First-principles data

In the lab, BiMn2O5 (Pbam) shows a band gap of 1.2 eV (approximate value). mullite-type BiMn2O5 was studied in PBE+D3, where its computed E_g (direct) equals 0.85 eV.
Within HSE, calcium hexafluorosilicate (CaSiF6) [#163] is found to have a computed E_g (direct) of 10.18 eV.
barium strontium ruthenium oxide (Ba2SrRuO6) [#225] was studied in HSE, where its computed E_g (direct) equals 1.12 eV.
Within HSE, calcium lead oxide (Ca2Pb3O8) [#12] is found to have a computed E_g (direct) of 2.64 eV.
thallium mercury zirconium chloride (Tl2HgZrCl6) [#146] was studied in HSE, where its computed E_g (direct) equals 3.73 eV, its computed E_gap with SO coupling equals 3.68 eV and its computed SOC-corrected minimum direct gap equals 3.68 eV.
Within HSE, Ba6ZrO8 [Fm-3m] is found to have a computed E_g (direct) of 4.00 eV, a calculated density of 5.58 g/cm^3 and a decomposition energy (negative if stable) of 44 meV atom⁻¹.
Within HSE, cesium metatitanate (Cs2TiO3) [#63] is found to have a computed E_g (direct) of 5.14 eV and a computed E_gap with SO coupling of 5.10 eV.
silver rhenium bromide (Ag3ReBr7) [#8] was studied in HSE, where its computed E_g (direct) equals 2.35 eV.
Within r2SCAN+U, scandium neptunium molybdenum oxide (ScNpMoO6) [#102] is found to have a computed E_g (direct) of 1.04 eV and a computed E_gap with SO coupling of 0.96 eV.
C3H3NOS2 [#14] was studied in HSE, where its computed E_g (direct) equals 3.43 eV and its computed E_gap with SO coupling equals 3.43 eV.
Within HSE, SrLaTa2O3N3 [P1] is found to have a computed E_g (direct) of 2.06 eV and a computed E_gap with SO coupling of 2.02 eV.
Within HSE, cesium lithium titanium selenide (Cs2Li2TiSe4) [#21] is found to have a computed E_g (direct) of 2.98 eV and a computed E_gap with SO coupling of 2.85 eV.
Measurements on BaGeO3 (hexagonal) find a density of 4.73 g/cm³. 9R-barium germanate [#166] was studied in HSE, where its computed E_g (direct) equals 3.97 eV, its calculated density equals 6.59 g/cm^3 and its decomposition energy (negative if stable) equals 137 meV atom⁻¹.
ordered In0.5Ga0.5S [#10] was studied in HSE, where its computed E_g (direct) equals 2.76 eV.
Within HSE, WP8O12 [R-3m] is found to have a computed E_g (direct) of 3.44 eV and a computed E_gap with SO coupling of 3.27 eV.
Within HSE, gold oxide (AuO) [#12] is found to have a computed E_g (direct) of 1.35 eV, a computed E_gap with SO coupling of 0.74 eV and a computed SOC-corrected minimum direct gap of 1.34 eV.
Na6MgCl8 [Fm-3m] was studied in HSE, where its computed E_g (direct) equals 6.66 eV.
In the lab, Y2Mo3O12 (phase not stated) shows an optical gap of 4.1 eV (undoped, sol-gel sample, absorbs water, optical absorption). Within HSE, yttrium molybdate (Y2Mo3O12) [#15] is found to have a computed E_g (direct) of 4.68 eV and a computed E_gap with SO coupling of 4.63 eV.
Within HSE, strontium aluminum tungsten oxide (Sr3Al2WO9) [#164] is found to have a computed E_g (direct) of 3.58 eV, a computed E_gap with SO coupling of 3.39 eV and a computed SOC-corrected minimum direct gap of 3.48 eV.
Rb3AcPu2O9 [P-3m1] was studied in HSE, where its computed E_g (direct) equals 2.55 eV.
Within HSE, strontium indium sulfide (SrIn2S4) [#63] is found to have a computed E_g (direct) of 1.86 eV and a computed E_gap with SO coupling of 1.75 eV.
Within HSE, Tl2Si2O5 [#155] is found to have a computed E_g (direct) of 4.27 eV.
Within HSE, Cu5PSe4Cl2 [#38] is found to have a computed E_g (direct) of 1.87 eV and a computed E_gap with SO coupling of 1.84 eV.
CsZn2InCl8 [R-3] was studied in r2SCAN+rVV10, where its computed E_g (direct) equals 3.15 eV.